KNa2LaPd6B2 (space group P6/mmm) by r²SCAN => cell volume (Z = 1) 223.3 Å³
AlIn₄N₂As₃ (space group No. 160) by PBEsol => cell volume (hexagonal axes, 30 atoms) 644.1 Å³
AgCrSe2 (space group R-3m) by PET-OMat-S (machine-learned potential) => cell volume (hexagonal axes, 12 atoms) 242.2 Å³
Nb₃Se₂ (space group No. 139) by r2SCAN+rVV10 => cell volume 195.6 Å³, number of formula units Z 2